DFT results

[DFT (r2SCAN)] single-layer WSe₂ channel with an amorphous Mg₀.₉Hf₀.₁O₁.₁ dielectric (remark: a learned potential made the glass; this method failed its lab check): insulator density = 3.921 g/cm3, gate dielectric optical permittivity ε_opt = 3.063
[DFT (r2SCAN)] single-layer MoS₂ channel with an amorphous Ga₀.₉Si₀.₁O₁.₅₅ dielectric (remark: a learned potential made the glass; this method failed its lab check): insulator density = 4.501 g/cm3, gate dielectric optical permittivity ε_opt = 3.117
[DFT (r2SCAN)] 4H-SiC channel with an amorphous Pr₀.₈Hf₀.₂O₁.₆ dielectric (remark: a learned potential made the glass): insulator density = 7.003 g/cm3, gate dielectric optical permittivity ε_opt = 4.206
[DFT (r2SCAN)] amorphous La0.9Si0.1O1.13N0.28 on GaN (remark: a learned potential made the glass): insulator density = 5.769 g/cm3, gate dielectric optical permittivity ε_opt = 4.532
[DFT (r2SCAN)] Si channel with an amorphous Al₀.₆Er₀.₄O₁.₅ dielectric (remark: a learned potential made the glass; this method failed its lab check): insulator density = 5.586 g/cm3, gate dielectric optical permittivity ε_opt = 3.101
[DFT (r2SCAN)] GaN channel with an amorphous Al₀.₆Be₀.₄O₁.₃ dielectric (remark: a learned potential made the glass): insulator density = 2.64 g/cm3, gate dielectric optical permittivity ε_opt = 2.58